Computed values

dolomite-type CdMgC2O6 (space group R-3) by LDA -> unit cell volume (hexagonal axes) 296.5 Å³, number of formula units Z 3, volume per atom 9.884 Å³
Co1 P1 W1 (space group Pnma) by PBE -> unit cell volume (12 atoms) 146.5 Å³